First-principles data

PBEsol run on rhombohedral HgZn₃STe₃ (space group No. 160) finished: unit cell volume (hexagonal axes) = 652.8 Å³, number of formula units Z = 3